Computed values

magnesium titanium oxide (MgTi8O16) (P1, #1) by r²SCAN+U → effective density of states in the valence band at room temperature 1.6e+20 per cm³, energy offset ΔE to the next same-spin valence band 0.23 eV
intermetallic Fe4Ni (Fmmm, #69) by r²SCAN+DMFT at 600 K with a fixed double counting → minimum of the magnetic-ion character at the VBM and at the CBM (DMFT, 0 if gapless or if the gap is set by a wide band) 0.00 %, DMFT lasting moment m averaged over the Fe sites 1.88 μB
α-Al2O3 (R-3c), N on O's site next to Zr on Al's site by PBE0 → E(+/2+) - E_VBM 1.48 eV, E(0/+) - E_VBM 2.51 eV, E(−/0) - E_VBM 7.29 eV, E(2−/−) - E_VBM 8.48 eV
C6H8BKN4 (Cmc21, #36) by r²SCAN+rVV10 → average on-site force constant of K 41 N/m, average on-site force constant of B 539 N/m, average on-site force constant of C 810 N/m, average on-site force constant of N 654 N/m, average on-site force constant of H 210 N/m
KCd2InSe2S2 (Fmm2, #42) by DFT-LDA → enthalpy of formation -0.71 eV per atom
palladium phosphide (PdP3) (Im-3, #204) by linear response in r²SCAN → electron-phonon mass enhancement parameter λ 0.65
tin platinum sulfide (SnPt3S8) (C2/m, #12), -1.2% biaxial strain in the (100) plane by r²SCAN+rVV10 → distance from Pt to its farthest first-shell neighbor 2.392 angstrom, strain along the (100) plane normal 2.038 %
intermetallic VIr2Al8 (Immm, #71) by r²SCAN → atomic volume 14.9 Å³ per atom